Computed values

hexagonal Ba₄Zn₃Ge₅ in P-6m2 by r2SCAN => nearest neighbours (Ge–Ge) 2.56 Å, nearest neighbours (Zn–Ge) 2.56 Å, nearest neighbours (Ba–Ge) 3.52 Å, nearest neighbours (Ba–Zn) 3.52 Å